{"formula": "MoNa3O4Cl", "sg": "P4/nmm, no. 129", "xc": "BEEF-vdW", "unit cell volume [Å³]": 313.6, "number of formula units Z": 2}
{"formula": "AlSc4CuTe8", "sg": "P-42m, no. 111", "xc": "PBEsol", "unit cell volume (Z = 1) [Å³]": 467.5, "volume per atom [Å³]": 33.39}
{"formula": "Zn3LuCaNaO6", "sg": "P2_12_12_1, no. 19", "xc": "r²SCAN", "unit cell volume [Å³]": 552.0, "number of atoms in the cell": 48, "volume per atom [Å³]": 11.50}
{"formula": "Zn6IrRhSr2", "sg": "R-3m, no. 166", "xc": "r²SCAN", "unit cell volume (hexagonal axes) [Å³]": 638.4, "number of formula units Z": 3}
{"formula": "Ga3As2Sb", "sg": "I-4m2, no. 119", "xc": "PET-MAD-S 1.6 (machine-learned potential)", "unit cell volume [Å³]": 297.2, "number of formula units Z": 2}
{"formula": "SnTl4Se3", "sg": "I4/mcm, no. 140", "xc": "r2SCAN+rVV10", "unit cell volume [Å³]": 889.0, "number of formula units Z": 4}
{"formula": "Sr6CN2Te", "sg": "P4/mmm, no. 123", "xc": "PBEsol", "unit cell volume [Å³]": 253.3, "number of atoms in the cell": 10, "volume per atom [Å³]": 25.33}
{"formula": "NbRuCo", "sg": "P63/mmc", "xc": "PBEsol", "unit cell volume [Å³]": 80.49, "number of formula units Z": 2}
{"formula": "Mg2Ca2SiGe5", "sg": "Pm, no. 6", "xc": "r2SCAN+D3(BJ)", "unit cell volume [Å³]": 235.0, "number of atoms in the cell": 10}
{"formula": "V5TaC4", "sg": "C2/m, no. 12", "xc": "r²SCAN", "unit cell volume (20 atoms) [Å³]": 216.2, "volume per atom [Å³]": 10.81}
{"formula": "CdGeN2", "sg": "P3m1", "xc": "PBEsol", "unit cell volume [Å³]": 53.65, "number of formula units Z": 1}
{"formula": "Al6Zr", "sg": "C2/m, no. 12", "xc": "PBEsol", "unit cell volume [Å³]": 242.4, "number of formula units Z": 2}